Computed values

Sr6Cd5 (space group I4/mmm) by r2SCAN meta-GGA → magnetic moment 0.00 μB/formula unit
TaNbV2Se6 (space group R3) by DFT (PBEsol) (remark: another spin order may be lower) → magnetic moment 2.46 μB/formula unit
PdTeI (space group P42/mmc) by r2SCAN meta-GGA → magnetic moment 0.00 μB/formula unit
Ti5V4C6 (space group P21/m) by r2SCAN meta-GGA → magnetic moment 0.00 μB/formula unit
LaMn4Al8 (space group I4/mmm) by r2SCAN meta-GGA → magnetic moment 0.00 μB/formula unit
CsTaTeO6 (space group Imma) by r2SCAN meta-GGA → magnetic moment 0.00 μB/formula unit
Na3AuS2 (space group R-3c) by HSEsol → magnetic moment 0.00 μB/formula unit
K3Ag3P2 (space group R-3m) by r²SCAN+rVV10 → magnetic moment 0.00 μB/formula unit
Dy3Rh4Ge13 (space group Pm-3n) by r2SCAN meta-GGA (remark: 4f moments left out) → magnetic moment 0.00 μB/formula unit
Cs2NaFeCl6 (space group R3m) by r²SCAN+U+rVV10 → magnetic moment 0.00 μB/formula unit
Ni9Ge (space group P4/mmm) by DFT (PBEsol) (remark: the magnetic order is undecided) → magnetic moment 4.27 μB/formula unit
YMo2N3 (space group P-31m) by r2SCAN meta-GGA → magnetic moment 0.00 μB/formula unit
Li3LuZr3Ni4In3Bi (space group Cm) by HSE06 hybrid DFT → magnetic moment 0.00 μB/formula unit
Li3ZnGa6 (space group R-3m) by r2SCAN meta-GGA → magnetic moment 0.00 μB/formula unit
Hf2In2N (space group P6_3/mmc) by r2SCAN meta-GGA → magnetic moment 0.00 μB/formula unit
FePt12O16 (space group Fm-3) by r²SCAN+U (remark: the magnetic order is undecided) → magnetic moment 4.98 μB/formula unit
Mn3Ir (space group P63/mmc) by r2SCAN meta-GGA → magnetic moment 4.01 μB/formula unit
RuV2O5 (space group P2_1/c) by HSE06 hybrid DFT → magnetic moment 2.0 μB/formula unit
Ce3PuO8 (space group Cmmm) by r2SCAN meta-GGA → magnetic moment 4.00 μB/formula unit
Mg2ZnBeTe4 (space group I-4) by r2SCAN meta-GGA → magnetic moment 0.00 μB/formula unit
YNi3Al4O12 (space group Im-3) by r2SCAN meta-GGA → magnetic moment 3.0 μB/formula unit
Zn3Ti2O7 (space group Cmc2_1) by HSE06 hybrid DFT → magnetic moment 0.00 μB/formula unit
ZrTe3 (space group P2_1/m) by DFT-LDA → magnetic moment 0.00 μB/formula unit
YMgCo4 (space group F-43m) by r2SCAN meta-GGA → magnetic moment 5.57 μB/formula unit